DFT results

When C₄Cl₃CoO₄Pb (#146) is calculated with HSE06+BSE, the first bright exciton energy EX is 2.444 eV.